PET-MAD-S 1.6 (machine-learned potential) gives CuIr₂Ta (space group I4/mmm) ((001) biaxial strain, ε = +0.8%) a lowest optical phonon frequency at Γ (imaginary shown as negative) of 131.3 cm^-1.
strained cells' stresses (r2SCAN) predicts that CdSiSb2 (space group I-42d) (temperature: 600, bands: hse06, carriers: electrons, doping: 19) has a longitudinal modulus M passed to AMSET of 86 GPa.
r2SCAN+rVV10 shifted to the HSE06 gap predicts that C15H15NO4 (space group P-1) has a theoretical onset–gap separation (E_onset − E_gap) of 0.67 eV, a direct absorption onset at α = 10 μm⁻¹ of 4.40 eV, an absorption coefficient at 589 nm from direct transitions of 0.00 per μm and an ideal solar conversion efficiency of a 0.5 micron thick PV cell without phonon-assisted absorption of 3.5 %.
r2SCAN+rVV10 predicts that Ba₃Ge₂Bi₃ (space group C2/m) has a real part of the dielectric function at 633 nm of 1.7 and an imaginary part of the dielectric function at 633 nm of 14.